Calculated properties

Within HSE06, Al3B4LaO12 in R32, #155 is found to have a theoretical E_gap of 7.13 eV. Bi6Nb3O18Sc in P1, #1 was studied in HSE06, where its theoretical smallest direct gap equals 4.00 eV, its theoretical band gap in the presence of spin-orbit coupling equals 3.70 eV and its theoretical min. direct gap (incl. SOC) equals 3.88 eV. Au2MgNi in P4/mmm, #123 was studied in r2SCAN (remark: metallic, and in good metals electrons carry most of the heat), where its B/G ratio equals 2.81, its longitudinal wave speed c_L equals 3.94 km/s, its S-wave velocity V_S equals 1.94 km/s, its mean sound velocity v_m equals 2.18 km/s, its Debye temperature equals 261 K and its theoretical minimum κ_L equals 0.71 W m⁻¹ K⁻¹. ordered Ga0.25Al0.75As0.25Sb0.75 in R3m, #160 (+3% uniaxial strain along [1-100]) was studied in PBEsol, where its lowest optical phonon frequency at Γ (imaginary shown as negative) equals 38.59 cm⁻¹. ScMg2Ga in P4/mmm was studied in r2SCAN, where its average interband ε₂ between 800 and 2500 nm equals 24. Within HSE06, the (010) surface of MnGa2TeO8 in Cmmm (ending in 2 O over MnGa2TeO4, from the bulk band edges) is found to have a conduction band minimum below the vacuum level of 5.83 eV. Within PBEsol, HfPtO4 in I41md (remark: without LO-TO splitting) is found to have a highest optical phonon frequency at Γ of 768 cm⁻¹. La4CuAu2Sb8 in I-42m was studied in r2SCAN+rVV10, where its C_abs/V of a small sphere in water (400–700 nm) equals 14 μm²/μm³ and its C_abs/V of a small sphere in water (700–1350 nm) equals 8.1 μm²/μm³. Within r2SCAN+rVV10, CeYbSe3 in Cmcm is found to have a Ce 5d orbital occupancy per atom of 1.9, a Ce 4f orbital occupancy per atom of 1.1, a DOS-weighted average of E − E_F over occupied Ce 4f states of -0.48 eV, an Yb 5d orbital occupancy per atom of 1.9, an Yb 4f orbital occupancy per atom of 13.4 and a DOS-weighted average of E − E_F over occupied Yb 4f states of -1.20 eV. Interstitial O in anti-CdCl2-type Cs2O in R-3m (in the growth that favours it most) was studied in r2SCAN+rVV10 with HSE06 band edges (remark: further charges may be stable), where its formation energy in the 0 charge state with the Fermi level at the valence band maximum equals 0.29 eV, its formation energy in the -1 charge state with the Fermi level at the valence band maximum equals 1.96 eV and its formation energy in the -2 charge state with the Fermi level at the valence band maximum equals 3.70 eV. Within r2SCAN, GaIn4Sn2 in R-3m, #166 is found to have a λ at the reflectance dip of 540 nm and a dip reflectance of 75 %. Ge2Rh2Yb in I4/mmm, #139 was studied in r2SCAN, where its theoretical band gap in the presence of spin-orbit coupling equals 0.00 eV.